{"compound": "PdSe2/WSeS bilayer", "method": "r2SCAN+rVV10 with HSE06 band edges", "remark": "this method failed a lab check: barrier for holes", "hole barrier from the lower sheet into the upper [eV]": 0.071}
{"compound": "Mg4Rh7P6", "space_group": "Im-3m", "method": "r²SCAN", "density [g/cm³]": 6.89, "energy above competing phases [meV/atom]": -10, "cohesive energy [eV/atom]": 4.68, "states at Fermi level [per eV per atom]": 0.26}
{"compound": "C26H28CoN4O12", "space_group": "#2", "method": "r2SCAN+rVV10 shifted to the HSE06 gap", "onset of direct absorption at 1 per μm [eV]": 4.37, "calculated onset above band gap [eV]": 0.74, "onset of direct absorption at 10 per μm [eV]": 5.06, "direct absorption at 589 nm [per μm]": 0.00, "efficiency of an ideal solar cell 0.5 μm thick by direct absorption [%]": 0.2}
{"compound": "BaCuRuF7", "space_group": "Cc", "method": "r²SCAN", "other spins edge below the valence band top [eV]": 0.41, "other spins edge above the conduction band bottom [eV]": 1.39}